First-principles data

Formula, Space group, System, Functional, Formation energy [eV/atom]
tetragonal Cu1 Ga2 Ta1, P4/mmm, -, AM05, -0.22
Y4Sc2C3, C2/m, -, optPBE-vdW, -0.45
Ba24Sr7SnO32, R3m, -, r²SCAN0, -2.72
AcZrNbO6, C2/m, -, PBE0, -3.36
NiIrP, Pnma, -, r2SCAN, -0.39
W0.5Mo0.5C, P-6m2, random alloy, r2SCAN, -0.17
monoclinic Au2 Ba2 Sc2 Se3 Te3, Pm, -, PBEsol, -1.23
tetragonal Ni1 Ru1 Y2, P4/mmm, -, HSE06, -0.46
hexagonal BF3 (trifluoroborane), P6_3/m, -, rev-vdW-DF2, -2.85
monoclinic Pt7 Rh3, C2/m, -, PBEsol, -0.01
orthorhombic Al1 Co1 Ga1 Sc1, Cmc2_1, -, PBEsol, -0.58
La2Ti2O7, P21, -, r²SCAN+rVV10, -3.70
tetragonal Co1 Mn2 S3, P-4m2, -, r²SCAN+rVV10, -0.89
trigonal Hf1 S4 Zr1, P-3m1, -, rev-vdW-DF2, -1.73
monoclinic Co3 Ni1 V2, C2, -, PET-OMat-S (machine-learned potential), -0.10
rhombohedral Mg2 O24 S6 Sn1 Ti1, R3, -, r²SCANh, -1.88